Calculated properties

SnZrO₄ (space group P4̄2₁m, tetragonal), temperature: 300 / Boltzmann equation in PET-MAD, on a structure that the potential relaxed and DFT didn't / relative weight of the Wigner coherence term in κ_lat at room temperature (BTE with an ML interatomic potential) 2.00 % / fraction of the scattering of heat-carrying phonons arising from four-phonon (4ph) processes at room temperature in a Boltzmann transport calculation with a machine learning interatomic potential (MLIP) 4.0 % / MFP below which phonons contribute 50% of κ_lat at room temperature (ML potential, BTE) 42.2 nm / 300 K lattice thermal conductivity (LTC) along a from the Peierls–Boltzmann equation using a machine-learned potential 20.40 W/(m·K) / κph,b (300 K, MLIP + BTE) 20.40 W/(m·K) / lattice thermal conductivity along [001] at room temperature obtained by solving the BTE with MLIP force constants 24.52 W/(m·K)
Pt₂MgAgO₆ (space group Cmmm, orthorhombic) / DFT (r2SCAN) / shear modulus μ 40.1 GPa / modulus of elasticity 112 GPa / Poisson's ratio ν 0.40 / ρ 8.92 g/cm3 / K 185 GPa / universal elastic anisotropy index 22
C₈H₆O₆Pb (space group P1̄, triclinic) / r2SCAN+rVV10 / elastic stiffness C44 28.5 GPa / elastic stiffness C55 7.0 GPa / elastic stiffness C66 10.8 GPa / elastic stiffness C14 -0.6 GPa / elastic stiffness C15 1.8 GPa / elastic stiffness C16 2.9 GPa
GeSi3 (space group P-4m2), B on Ge's site, in the growth that favours it most / r2SCAN with HSE06 band edges / ΔEf(q = 0) with the Fermi energy at the VBM 1.10 eV / ΔEf(q = -1) with the Fermi energy at the VBM 1.12 eV
SnCdF₆ (space group R3̄, rhombohedral), Sb incorporated on the Sn sublattice / r2SCAN with HSE06 band edges / luminescence band width at room temperature for capture of a hole by the defect with charge 0 0.85 eV
Pt₂SnS₃Se₃ (space group P3m1, trigonal) / GW (G0W0 from PBEsol) / theoretical min. direct gap 1.570 eV
SiTe₄(001) slab (space group P4̄, tetragonal) / r2SCAN+rVV10 / surface energy σ 0.2 J/m^2
GaZr₃Hf₃Sb₂(101̄0) slab (space group P6̄2m, hexagonal), outermost layer Zr, subsurface Sb / DFT (r2SCAN) / mean in-plane tensile surface stress 0.7 N/m
GaIn₃Te₄ (space group Pmmm, orthorhombic), -1.6% [010] uniaxial strain / DFT (LDA) / D(E) averaged from about 0.2 eV below to about 0.2 eV above EF 0.443 states/eV per atom
Ta6VMo (space group I4/mmm) / DFT (r2SCAN) / bare plasma frequency ωpl 4.75 eV / root-mean-square Fermi velocity 3.95 ×10⁵ m/s / bulk resistivity × electron mean free path 9.55 ×10⁻¹⁶ Ω m² / minimum plasma energy ħω_p 4.58 eV / plasma frequency along the direction where it is highest 5.07 eV / best-axis ρλ 8.95 ×10⁻¹⁶ Ω m²
2D heterostructure ZrNBr/GaS / r2SCAN+rVV10 with HSE06 band edges (remark: this method failed a lab check: barrier for holes) / barrier height for holes going from the bottom layer to the top layer 0.191 eV
Ac₂TlNaTe₄ (space group P2/m, monoclinic), 300 K / r2SCAN+rVV10 / phonon thermal conductivity (κph) 0.94 W/(m·K) / κ_lat without phonon-isotope scattering 0.95 W/(m·K) / κL at 100 nm grain size 0.75 W/(m·K) / lattice thermal diffusivity 0.88 mm²/s / isochoric heat capacity per unit volume 1.07 MJ/(m³ K) / specific-heat-weighted anharmonic phonon linewidth in percent of frequency 4.4
EuCrPoO6 (space group P-31c) / DFT (r2SCAN) / 5d-projected electron count per Eu site in the occupied bands 1.0 / occupied Eu 5d band center relative to the Fermi level -3.84 eV / 4f-projected electron count per Eu site in the occupied bands 6.3 / occupied Eu 4f band center relative to the Fermi level -1.08 eV / 3d-projected electron count per Cr site in the occupied bands 4.0 / occupied Cr 3d band center relative to the Fermi level -2.54 eV
BaMg2RhGa (space group P4/mmm) / DFT (r2SCAN) / unscreened Drude plasma frequency ħω_p 3.24 eV / lowest bare plasma energy over all polarisations 2.85 eV / first (lowest) plasmon energy 11.35 eV / absorptance averaged over the solar spectrum in the opaque limit 59 % / daylight transmission at 10 nm thickness 31 % / spectral width of the hyperbolic regime 0.00 eV
Sn₂InTe₃ (space group Immm, orthorhombic) / r2SCAN+rVV10 / Im ε_inter at ħω = 0.5 eV 34 / Im ε_inter at ħω = 0.75 eV 52 / Im ε_inter at ħω = 1 eV 15 / Im ε_inter at ħω = 1.25 eV 20 / Im ε_inter at ħω = 1.5 eV 39 / Im ε_inter at ħω = 2 eV 43
GaMg₂AgTe₄ (space group I4̄2m, tetragonal) / r2SCAN and r2SCAN+rVV10 (remark: signs depend on the cell's orientation) / linear EO (Pockels) coefficient r63 3.75 pm/V / linear EO (Pockels) coefficient r41 3.43 pm/V
CuLa₂CsSe₄ (space group Cmcm, orthorhombic) / r2SCAN+rVV10 / √⟨u_a²⟩ of Cu at 298 K 0.143 angstrom / Cu rms displacement from equilibrium along b, ⟨u_b²⟩^(1/2), at 298 K 0.128 angstrom / root mean square atomic displacement (Cu, ∥ c, 298 K) 0.114 angstrom / √⟨u_a²⟩ of Se at 298 K 0.095 angstrom / Se rms displacement from equilibrium along b, ⟨u_b²⟩^(1/2), at 298 K 0.105 angstrom / root mean square atomic displacement (Se, ∥ c, 298 K) 0.110 angstrom
Sn₂KCsO₃ (space group C2, monoclinic) / r2SCAN+rVV10 / directionally averaged hole effective mass (harmonic mean) 0.309 m0
RbK2CdBr5 (space group I4/mcm) / r2SCAN+rVV10 / electron mass m* in the basal (ab) plane 0.50 m0 / electron mass parallel to the c-axis 0.44 m0
WHf₂Si₂ (space group P4/mbm, tetragonal) / DFT (r2SCAN) / mean Bader effective charge QB of Hf 1.49 e / mean Bader effective charge QB of W -0.38 e / mean Bader effective charge QB of Si -1.30 e
pyrite-type MgSe₂ (space group Pa3̄, cubic), S incorporated on the Se sublattice, optimal growth conditions for forming the defect / r2SCAN with HSE06 band edges / defect formation energy E^f for a mid-gap Fermi level 0.30 eV
IrZr₆C₄ (space group Cmcm, orthorhombic) / DFT (r2SCAN) / first-neighbor distance r(Zr–C) 2.25 angstrom / first-neighbor distance r(Zr–Ir) 2.62 angstrom
GaMnNa₂S₄ (space group I4̄, tetragonal) / DFT (r2SCAN) / enthalpy of formation -1.1 eV/atom
In₂GeTe (space group I4̄2d, tetragonal), 600 K / r2SCAN+rVV10 / single-grain lattice thermal conductivity κl (a axis, 100 nm grain) 1.5 W/(m·K) / lattice thermal conductivity along the b axis within a single 100 nm grain 1.5 W/(m·K) / lattice contribution to the thermal conductivity along c within one grain of size 100 nm 1.3 W/(m·K)